DFT results

Task: estimate the HSE result for Ti6TeS in Amm2 (Amm2 atomic arrangement with 67% mixed pairs) (remark: doubtful: it includes the strain energy of another functional's geometry).
Answer: formation energy from the elements -0.61 eV per atom